Simulation summary

## WSeS/Sb2Te3 heterobilayer
r2SCAN+rVV10 with HSE06 band edges results
ΔE_c (WSeS relative to Sb2Te3): 0.485 eV

## PtSeS/PtS2 heterobilayer
r2SCAN+rVV10 with HSE06 band edges results
ΔE_c (PtSeS relative to PtS2): -0.326 eV

## ZrSeS/GeSe heterobilayer
r2SCAN+rVV10 with HSE06 band edges results
remark: unreliable, as it has next to no gap
ΔE_c (ZrSeS relative to GeSe): -1.465 eV

## BiOBr on In2Se3-oct
r2SCAN+rVV10 with HSE06 band edges results
ΔE_c (BiOBr relative to In2Se3-oct): 0.536 eV

## PbO/PtSe2 heterobilayer
r2SCAN+rVV10 with HSE06 band edges results
ΔE_c (PbO relative to PtSe2): 1.92 eV

## CaFI on GaS
r2SCAN+rVV10 with HSE06 band edges results
ΔE_c (CaFI relative to GaS): 1.74 eV